Computed values

DFT (r2SCAN) gives Th3NbSn4Ge (P-31m) a unit cell volume of 466.6 Å³ and a number of formula units Z of 2.